formula  space group  method  result
K3Sc2AlSb3H3  R3  HSE  unit cell volume (hexagonal axes, Z = 3) 1027 Å³; volume per atom 28.52 Å³
Ca3STe2  P-3m1  PET-OMat-S (machine-learned potential)  unit cell volume (Z = 1) 176.3 Å³; volume per atom 29.38 Å³